First-principles data

Mg$_2$ZrPt$_5$ (space group No. 139) by r2SCAN meta-GGA => avg. Bader vol. (Mg) 5.1 Å³, avg. Bader vol. (Zr) 11.7 Å³, avg. Bader vol. (Pt) 21.0 Å³
In$_4$SnTe$_3$ (space group No. 140) by r2SCAN+rVV10 => avg. Bader vol. (In) 25.9 Å³, avg. Bader vol. (Sn) 25.3 Å³, avg. Bader vol. (Te) 36.6 Å³
BaPdAgIn (space group R3m) by r2SCAN meta-GGA => avg. Bader vol. (Ba) 30.2 Å³, avg. Bader vol. (Pd) 26.6 Å³, avg. Bader vol. (Ag) 26.3 Å³, avg. Bader vol. (In) 26.4 Å³
LiNp$_4$O$_{12}$ (space group No. 2) by r2SCAN+U => avg. Bader vol. (Li) 3.7 Å³, avg. Bader vol. (Np) 15.0 Å³, avg. Bader vol. (O) 16.1 Å³